Calculated properties

Compound	Space group	Method	Result
Mg30MnAlO32	P4/mmm	r2SCAN+U	magnetization 0.078 T
Fe₂Pd₈Si	C2/m, #12	r²SCAN	magnetization 0.60 T; spin polarization at the Fermi level -45 %
Y₃ScMg₄	P4/mmm, #123	r²SCAN	magnetization 0.007 T; spin polarization at the Fermi level 13 %
Rb2LiPuBr6	P21/c	r2SCAN+U	magnetization 0.17 T
Sc₅InAl₂	I4/mcm, #140	r²SCAN	magnetization 0.074 T; spin polarization at the Fermi level -6 %
Cs₃Mo₆O₂(PO₄)₂(P₂O₇)₄	P1̄, #2	r2SCAN+U	magnetization 0.18 T; spin polarization at the Fermi level 100 %
Ni3Cu	Cmmm	r²SCAN	magnetization 0.49 T; spin polarization at the Fermi level -67 %
Am2Ti3O8	C2/m	r2SCAN+U	magnetization 0.96 T; spin polarization at the Fermi level 100 %
CsRbUCl₆	P3̄1c, #163	r2SCAN+U	magnetization 0.068 T
HfNi4Ir	F-43m	r²SCAN	magnetization 0.25 T; spin polarization at the Fermi level -32 %
Na₂U₂HfTe₆	C2/m, #12	r2SCAN+rVV10	magnetization 0.19 T; spin polarization at the Fermi level 100 %
Ni₂PdNpO₈	Cmmm, #65	r2SCAN+U	magnetization 0.44 T; spin polarization at the Fermi level 98 %
EuAcPd₄	F4̄3m, #216	r²SCAN	magnetization 0.69 T; spin polarization at the Fermi level -6 %
CaCrF5	P21/c	r2SCAN+U	magnetization 0.36 T
Cs₃KMg₂F₉	P3̄m1, #164	r²SCAN	magnetization 0.046 T; spin polarization at the Fermi level -100 %
Ag₂MnGaS₄	I4̄, #82	r²SCAN	magnetization 0.27 T; spin polarization at the Fermi level 100 %
Y₅Sc₄Pt₄	I4/m, #87	r²SCAN	magnetization 0.041 T; spin polarization at the Fermi level -7 %
La₂Ni₁₅Au₂	R3̄m, #166	r²SCAN	magnetization 0.32 T; spin polarization at the Fermi level -69 %
C₂H₈Cl₂CoN₄S₂	Cc, #9	r2SCAN+rVV10	magnetization 0.15 T
Ra₄US₆	R3̄c, #167	r2SCAN+rVV10	magnetization 0.067 T
K₂AgMnCl₆	C2/m, #12	r2SCAN+U+rVV10	magnetization 0.19 T; spin polarization at the Fermi level 100 %
MgCoNi14	Amm2	r²SCAN	magnetization 0.74 T; spin polarization at the Fermi level -72 %
BaNiCr₂O₈	R3̄, #148	r2SCAN+U	magnetization 0.15 T
Tl2Ag2US4	C2/m	r²SCAN	magnetization 0.11 T
Hf₆FeTe₂	P6̄2m, #189	r²SCAN	magnetization 0.038 T; spin polarization at the Fermi level -8 %
Ag₃F₄	R3̄m, #166	r2SCAN+rVV10	magnetization 0.12 T; spin polarization at the Fermi level -96 %
In₂Nb₆VCl₁₈	R3̄, #148	r2SCAN+U	magnetization 0.057 T
Ba₂YWO₆	P4₂/m, #84	r2SCAN+U	magnetization 0.078 T
SrCo₂AsP	I4mm, #107	r²SCAN	magnetization 0.16 T; spin polarization at the Fermi level 27 %
Rb2AgPu3O12	R-3m	r²SCAN	magnetization 0.037 T
SrPdBi	P63/mmc	r2SCAN+rVV10	magnetization 0.021 T; spin polarization at the Fermi level -37 %
Na₃Ba₂NpO₆	C2/m, #12	r²SCAN	magnetization 0.11 T